Simulation summary

r²SCAN predicts that Sr4PdCu3 [#25] has a hyperbolic bandwidth of 0.00 eV and a ⟨ε_2^inter⟩ (800–2500 nm) of 21.
r²SCAN predicts that Au5Ge2Sb2 [#12] has a hyperbolic bandwidth of 0.00 eV and a ⟨ε_2^inter⟩ (800–2500 nm) of 50.
r²SCAN predicts that VRh6Ir [P4/mmm] has a hyperbolic bandwidth of 0.00 eV and a ⟨ε_2^inter⟩ (800–2500 nm) of 92.
r²SCAN gives YPd2Ga2 [#139] a hyperbolic bandwidth of 0.00 eV and a ⟨ε_2^inter⟩ (800–2500 nm) of 33.
r²SCAN gives Ca6RhAu5 [#71] a hyperbolic bandwidth of 0.00 eV and a ⟨ε_2^inter⟩ (800–2500 nm) of 14.
r²SCAN gives Ca3LaSn12 [#123] a hyperbolic bandwidth of 0.00 eV and a ⟨ε_2^inter⟩ (800–2500 nm) of 80.
r²SCAN predicts that Ca3AgAl8 [#160] has a hyperbolic bandwidth of 0.00 eV and a ⟨ε_2^inter⟩ (800–2500 nm) of 40.
r²SCAN predicts that Sr3Cu3Zn [#63] has a hyperbolic bandwidth of 0.00 eV and a ⟨ε_2^inter⟩ (800–2500 nm) of 49.
r²SCAN predicts that Ni2IrCu [#65] has a hyperbolic bandwidth of 0.00 eV and a ⟨ε_2^inter⟩ (800–2500 nm) of 59.
r²SCAN predicts that MgPd4Sb [#12] has a hyperbolic bandwidth of 0.00 eV and a ⟨ε_2^inter⟩ (800–2500 nm) of 29.
r²SCAN predicts that La3Cu2Ga9 [#71] has a hyperbolic bandwidth of 0.00 eV and a ⟨ε_2^inter⟩ (800–2500 nm) of 41.
r²SCAN gives Rh5Zn3 [#65] a hyperbolic bandwidth of 0.00 eV and a ⟨ε_2^inter⟩ (800–2500 nm) of 67.
r²SCAN gives Sc3Cu6Ga5 [#71] a hyperbolic bandwidth of 0.00 eV and a ⟨ε_2^inter⟩ (800–2500 nm) of 42.
r²SCAN gives YAsO [Imm2] a hyperbolic bandwidth of 0.55 eV and a ⟨ε_2^inter⟩ (800–2500 nm) of 4.8.
r²SCAN predicts that Y2ScRh3 [#65] has a hyperbolic bandwidth of 0.00 eV and a ⟨ε_2^inter⟩ (800–2500 nm) of 34.
r²SCAN gives Sr2Ag4Zn3Sn [#115] a hyperbolic bandwidth of 0.00 eV and a ⟨ε_2^inter⟩ (800–2500 nm) of 45.
r²SCAN gives Ti5Sn3 [#193] a hyperbolic bandwidth of 0.00 eV and a ⟨ε_2^inter⟩ (800–2500 nm) of 34.
r²SCAN predicts that Sr4Mg3Ga2 [#12] has a hyperbolic bandwidth of 0.00 eV and a ⟨ε_2^inter⟩ (800–2500 nm) of 40.
r²SCAN predicts that Ba2Pt4CuIn3 [#115] has a hyperbolic bandwidth of 0.00 eV and a ⟨ε_2^inter⟩ (800–2500 nm) of 32.
r²SCAN gives Mg2Rh5PtB2 [#127] a hyperbolic bandwidth of 0.00 eV and a ⟨ε_2^inter⟩ (800–2500 nm) of 34.
r²SCAN predicts that Y3Mg2RuIr2Zn [#38] has a hyperbolic bandwidth of 0.00 eV and a ⟨ε_2^inter⟩ (800–2500 nm) of 41.
r²SCAN gives BaCa2Zn [P4/mmm] a hyperbolic bandwidth of 0.00 eV and a ⟨ε_2^inter⟩ (800–2500 nm) of 26.
r²SCAN predicts that Sc3Pt3Zn [Cmcm] has a hyperbolic bandwidth of 0.00 eV and a ⟨ε_2^inter⟩ (800–2500 nm) of 40.
r²SCAN gives La2MgPt4Si3 [#115] a hyperbolic bandwidth of 0.00 eV and a ⟨ε_2^inter⟩ (800–2500 nm) of 35.